Computed values

wurtzite aluminum nitride (space group P6₃mc, #186), nearest-neighbor Nᵢ–S_N pair
functional: r2SCAN
remark: the host may rearrange around S_N–N_i(+2)
(2+/+) charge transition level above the VBM: 0.63 eV

In₄HgAs₄Se (space group R3m, #160), V_Se
functional: r²SCAN+rVV10 with HSE06 band edges
remark: further charges may be stable
(2+/0) charge transition level above the VBM: 0.14 eV
(2+/0) charge transition level below the CBM: 0.16 eV